DFT results

| compound | symmetry | system | theory | remark | result |
|---|---|---|---|---|---|
| CuGa4Al | I4/mcm | - | DFT-r2SCAN | - | absorption of a small sphere in water (400 to 700 nm) 4.7 μm²/μm³; absorption of a small sphere in water (700 to 1350 nm) 1.7 μm²/μm³ |
| Mo$_{3}$BaO$_{10}$ | P2$_{1}$/c, #14 | chlorine atom occupying an oxygen lattice site, Wyckoff position 4e at (0.43, 0.64, 0.92) | r2SCAN with HSE06 band edges | further charges may be stable | emission width at 300 K (hole capture at charge 0) 0.62 eV |